## IrNi3Cu4 (No. 139), 15 GPa
PBEsol+DMFT results
largest lasting moment of a d shell in the paramagnet: 0.265 μB
largest instantaneous moment of a d shell: 1.018 μB
mass enhancement of the quasiparticles: 1.538

## stannite Cu2MnGeSe4, neutral selenium antisite on the germanium site, 32-atom host supercell
PBEsol+DMFT results
largest lasting moment of a d shell in the paramagnet: 4.409 μB
largest instantaneous moment of a d shell: 4.457 μB

## PtNi3 (No. 166)
PBEsol+DMFT results
largest lasting moment of a d shell in the paramagnet: 0.329 μB
largest instantaneous moment of a d shell: 1.057 μB
mass enhancement of the quasiparticles: 2.003

## WRuAl (No. 151), at the lattice parameters of WCuAl
PBEsol+DMFT results
largest lasting moment of a d shell in the paramagnet: 0.107 μB
largest instantaneous moment of a d shell: 1.505 μB
mass enhancement of the quasiparticles: 1.097

## Ru3Zn (No. 44)
PBEsol+DMFT results
largest lasting moment of a d shell in the paramagnet: 0.175 μB
largest instantaneous moment of a d shell: 1.562 μB
mass enhancement of the quasiparticles: 1.237

## NiRhF6 (No. 148), under biaxial strain of +1.2% in the (0001) plane
PBEsol+DMFT results
largest lasting moment of a d shell in the paramagnet: 1.892 μB
largest instantaneous moment of a d shell: 1.921 μB

## Mg6Rh2Pt (P-3m1), -2% biaxial strain in the (0001) plane
PBEsol+DMFT results
largest lasting moment of a d shell in the paramagnet: 0.014 μB
largest instantaneous moment of a d shell: 0.929 μB
mass enhancement of the quasiparticles: 1.032

## (110)-oriented NbNi surface (No. 123), 5.7 Å thick film
PBEsol+DMFT results
largest lasting moment of a d shell in the paramagnet: 0.209 μB
largest instantaneous moment of a d shell: 1.833 μB
mass enhancement of the quasiparticles: 1.270

## Ti3Ir4In (No. 123), cadmium incorporated on the indium sublattice, 1 out of 4
PBEsol+DMFT results
largest lasting moment of a d shell in the paramagnet: 0.096 μB
largest instantaneous moment of a d shell: 1.561 μB

## Cr4CP3 (C2), at 4 GPa
PBEsol+DMFT results
largest lasting moment of a d shell in the paramagnet: 0.293 μB
largest instantaneous moment of a d shell: 1.934 μB
mass enhancement of the quasiparticles: 1.280

## Sr2Fe2OS2Cl2 (No. 139), +1% uniaxial deformation along [001]
PBEsol+DMFT results
largest lasting moment of a d shell in the paramagnet: 3.831 μB
largest instantaneous moment of a d shell: 3.855 μB

## CrCo5, (100)-cut slab, approx. thickness: 7 Å, orientation: {110} (parent cubic basis), substitution: Mn for outermost Co
PBEsol+DMFT results
largest lasting moment of a d shell in the paramagnet: 3.408 μB
largest instantaneous moment of a d shell: 3.600 μB

## corundum-type divanadium trioxide (No. 167)
PBEsol+DMFT results
largest lasting moment of a d shell in the paramagnet: 1.618 μB
largest instantaneous moment of a d shell: 2.058 μB
mass enhancement of the quasiparticles: 4.778

## Ba2FeCoO6 (No. 225)
PBEsol+DMFT results
largest lasting moment of a d shell in the paramagnet: 3.301 μB
largest instantaneous moment of a d shell: 3.522 μB

## Ca2FePtO6 (No. 148)
PBEsol+DMFT results
largest lasting moment of a d shell in the paramagnet: 3.787 μB
largest instantaneous moment of a d shell: 3.944 μB

## HRhS2 (No. 31)
PBEsol+DMFT results
largest lasting moment of a d shell in the paramagnet: 0.030 μB
largest instantaneous moment of a d shell: 1.172 μB